Task: estimate the r2SCAN result for rhombohedral Sc3AlO6 [R-3].
Answer: critical tensile strain εc at peak stress 16 % and c-axis ideal tensile strength σ_ideal 27.7 GPa

Task: estimate the r2SCAN result for beta-Ta2N.
Answer: critical tensile strain εc at peak stress 40 % and c-axis ideal tensile strength σ_ideal 54.0 GPa